Computed values

Mn5RbS8 (#1)
functional: r2SCAN meta-GGA
effective valence band density of states (300 K): 7.9e+19 cm^-3
splitting between the top valence band and the next same-spin band: 0.06 eV
absolute energy difference between the majority- and minority-spin VBMs: 0.13 eV